Simulation summary

With r2SCAN, we obtain for YSc2Ag4Si4 (space group Immm) an elastic constant (C11) of 184 GPa, an elastic constant (C12) of 75.5 GPa, an elastic constant (C13) of 59.3 GPa, an elastic constant (C22) of 179 GPa, an elastic constant (C23) of 72.6 GPa and an elastic constant (C33) of 200 GPa.
Calculations on SrPd5Sn2 (space group Immm) with r2SCAN yield a unscreened plasma energy of free electrons of 4.02 eV, a least unscreened plasma energy over polarisations of 3.17 eV, a lowest plasmon of 11.15 eV, a plasmonic quality −ε1/ε2 at 633 nm of 0.41, a sunlight absorbed by an opaque piece of 37 % and a daylight through a 10 nm film of 29 %.
With r2SCAN, we obtain for MgTi3 (space group P63/mmc) a volume of 18.6 Å³ per atom.
With r2SCAN, we obtain for ZrNi5Al4 (space group P4/mmm) a states at the Fermi level per eV per atom of its element (Zr 4d) of 1.16, a states at the Fermi level per eV per atom of its element (Ni 3d) of 0.57 and a states at the Fermi level per eV per atom of its element (Al 3p) of 0.26.
Calculations on Cu3Mn(PO4)4 (space group Pm) with HSE06 yield an electron mass in the lightest direction of 0.30 m_e, an electron mass in the heaviest direction of 33 m_e, an electron density of states mass of 1.3 m_e, an effective density of conduction states at 300 K of 3.6e+19 per cm³, a hole mass of 1.5 m_e and a hole mass in the lightest direction of 0.50 m_e.
Calculations on Bi2WO6 (space group Aea2) with HSE06 yield an electronic permittivity of 5.35, a refractive index of 2.31, a birefringence of 0.044, a reflectance below the gap of 0.157 and an electronic polarisability of 17.7 Å³ per formula unit.
With r2SCAN+rVV10 and r2SCAN, we obtain for ordered Sn0.25Ge0.75S (space group Pm) a largest shear thickness coupling k2 of 1.8 %, a largest clamped film e31f of 0.28 C/m² and a largest harvesting figure of 0.39 GPa.
Calculations on Y4C2Se (space group R-3m) with r2SCAN+rVV10 yield a states at the Fermi level per eV per atom of its element (Y 4d) of 0.50, a states at the Fermi level per eV per atom of its element (C 2p) of 0.079 and a states at the Fermi level per eV per atom of its element (Se 4p) of 0.034.
With r2SCAN, we obtain for MgFe22B6 (space group Fm-3m) a site moments (Mg) of -0.11 μB and a site moments (B) of -0.22 μB.
With HSE06 + SOC, we obtain for Mo2TeSe2S (space group P3m1) a undoped conductivity over relaxation time (300 K) of 13 ×10¹⁸ per Ω m s, a undoped conductivity over relaxation time (600 K) of 14 ×10¹⁸ per Ω m s and a undoped conductivity over relaxation time (900 K) of 15 ×10¹⁸ per Ω m s.
Calculations on Fm-3m NbN(100) on R-3m Sr2NI(10-14) with r2SCAN+rVV10 with HSE06 band edges (remark: this method failed a lab check: a barrier's change between two metals on one substrate) yield an electron barrier of 0.614 eV and a hole barrier of 2.19 eV.
Calculations on ordered Sn0.25Ge0.75 (space group P-4m2) with r2SCAN yield a zero point swelling of 0.36 % of volume, a volume at 300 K of 25.97 Å³/atom, a density at 300 K of 5.38 g/cm³, a static bulk modulus of 61 GPa, a bulk modulus at 0 K of 60 GPa and a bulk modulus at 300 K of 59 GPa.
With r2SCAN with HSE06 band edges, we obtain for In on Cd's site in CdGeN2 (space group Pna21) (in equilibrium with the phases into which the crystal would decompose) a formation energy with Fermi level in mid gap of -1.16 eV.
With r2SCAN+rVV10, we obtain for the (11-1) surface of Mg2Cd2Te3Se (space group C2) (ending in MgCdTeSe over Mg, from the bulk band edges) a surface ionization energy of 5.71 eV.
Calculations on cubic double perovskite Ba2YBiO6 with G0W0 from r2SCAN yield a calculated band gap by G0W0 of 4.42 eV.
Calculations on MgRuO4 (space group P2_1/c) (T = 300 K) with r2SCAN yield a lattice thermal conductivity within one 100 nm grain (a) of 4.8 W/(m K), a lattice thermal conductivity within one 100 nm grain (b) of 6.9 W/(m K) and a lattice thermal conductivity within one 100 nm grain (c) of 8.8 W/(m K).
Calculations on Zn4Hg2Se2TeS3 (space group C2) with HSE06 yield a calculated band gap of 1.52 eV.
Calculations on Sr6Bi2O11 (space group P1) with HSE06 yield a calculated least direct gap of 3.22 eV, a calculated band gap with spin-orbit coupling of 3.11 eV and a calculated least direct gap with spin-orbit coupling of 3.25 eV.
Calculations on p-type carriers in Na2BO2(OH) (space group Pnma) with HSE06 + SOC yield a Seebeck coefficient at 300 K (doping 1e+18 per cm³) of 727 μV/K, a Seebeck coefficient at 300 K (doping 1e+19 per cm³) of 528 μV/K, a Seebeck coefficient at 300 K (doping 1e+20 per cm³) of 332 μV/K and a Seebeck coefficient at 300 K (doping 1e+21 per cm³) of 149 μV/K.
Calculations on orthorhombic inverse perovskite Ca3GeO (space group Pnma) (T = 300 K) with r2SCAN yield a frequency below which heat is carried (50%) of 95 cm-1 and a frequency below which heat is carried (90%) of 299 cm-1.
Calculations on amorphous In0.8Ga0.2O1.5 on InP with dielectric-dependent PBE0 (remark: a learned potential made the glass; this method failed its lab check) yield a calculated insulator gap of 2.798 eV.
With r2SCAN, we obtain for CaPd6Bi (space group Amm2) a volume of 17.1 Å³ per atom.
With r2SCAN, we obtain for Ta3WC3 (11-20) (space group R3m) (film thickness 4.6 Å) a mean distance to the nearest neighbour of 2.048 Å, a distance between the film's outermost nuclei of 3.131 Å and a shortest distance between two atoms of 1.986 Å.
Calculations on the hydrogen interstitial (H_i) in stephanite (Ag5SbS4) with r2SCAN with HSE06 band edges yield a transition level above valence band (+1/-1) of 1.24 eV and a transition level below conduction band (+1/-1) of 0.32 eV.